First-principles data

Q: What does DFT-HSE06 give for LiUO2(AsO4)·4H2O [P4/n]?
A: The calculated least direct gap is 5.02 eV, the calculated band gap with spin-orbit coupling is 4.62 eV and the calculated least direct gap with spin-orbit coupling is 4.64 eV.

Task: estimate the rev-vdW-DF2 result for L10 AuCu [P4/mmm] (remark: doubtful).
Answer: mean Fermi velocity 9.210 10⁵ m/s

Task: estimate the r2SCAN+U result for CaVSi2O7 [#5].
Answer: field gradient Vzz (Ca) 5.15 ×10²¹ V/m², field gradient's asymmetry (Ca) 0.68, quadrupole coupling size (Ca) 5.08 MHz, highest NQR line (Ca) 1.04 MHz, field gradient Vzz (V) 4.08 ×10²¹ V/m² and field gradient's asymmetry (V) 0.12

Q: What does DFT (LDA) give for ScCl3 [R-3]?
A: The lattice constant a is 6.222 Å and the lattice constant c is 17.026 Å.
Experiment gives it a = 6.38, c = 17.79 Å (hexagonal).